When InLaS3 [P21/m] is calculated with r²SCAN, the elastic constant C46 is 3.4 GPa.

When Fe14VGe [Cmmm] is calculated with r²SCAN, the cell volume per atom is 12 Å^3/atom.

When interstitial H (H_{i}) in Zn2SiO4-III [Pnma] (in the growth that favours it most) is calculated with r2SCAN with HSE06 band edges, the E_f(q = +1, EF = E_VBM) is -1.95 eV and the E_f(q = -1, EF = E_VBM) is 6.72 eV.

We ran G₀W₀@r2SCAN on InLa3O6 [Cmc21] (start: r²SCAN) and found that its smallest direct quasiparticle gap from G0W0 on top of r2SCAN is 4.78 eV and its G₀W₀/r²SCAN gap difference Eg(direct) − Eg(fundamental) is 0.10 eV.

We ran r2SCAN+U+rVV10 on TlBaCrCl6 [P-31c] and found that its closest Cr–Cl contact distance is 2.37 Å, its closest Ba–Cl contact distance is 3.08 Å and its closest Tl–Cl contact distance is 3.13 Å.

We ran r²SCAN on ScCuSrSe3 [Cmcm] and found that its closest Cu–Se contact distance is 2.41 Å, its closest Sc–Se contact distance is 2.74 Å and its closest Sr–Se contact distance is 3.10 Å.

We ran r²SCAN on K4Mo5O15(SeO3)2·2H2O [C2] and found that its mean Bader charge on potassium atoms is 0.90 e, its mean Bader charge on molybdenum atoms is 2.78 e, its mean Bader charge on hydrogen atoms is 0.62 e, its mean Bader charge on selenium atoms is 2.10 e and its mean Bader charge on oxygen atoms is -1.05 e.

When Pt4SrP6 [C2/c] is calculated with r2SCAN + spin-orbit coupling (remark: The undoped crystal's own electrons and holes change the coefficient by 10 μV/K or more up to 10¹⁸ per cm³ at 600 K and up to 10¹⁹ at 900 K, and the second set's often at heavier doping and lower temperature too. Those values, of which some even have their sign reversed, hang on the gap, and on giving electrons and holes the same relaxation time. r2SCAN usually makes a gap too narrow. HSE06 gives these bands a gap of 0.84 eV), the undoped electrical conductivity over relaxation time at 300 K is 4.6e-05 ×10¹⁸ per Ω m s, the undoped electrical conductivity over relaxation time at 600 K is 0.035 ×10¹⁸ per Ω m s and the undoped electrical conductivity over relaxation time at 900 K is 0.40 ×10¹⁸ per Ω m s.